Computed values

Formula & Symmetry & Functional & Formation energy [eV per atom] \\
\hline
lithium scandium zirconium sulfide Li$_{7}$Sc$_{3}$Zr$_{3}$S$_{13}$ & P3m1, trigonal & r²SCAN & -1.8 \\
KLi$_{2}$BP$_{2}$ & I4/mmm, tetragonal & GGA-PBE & -0.5 \\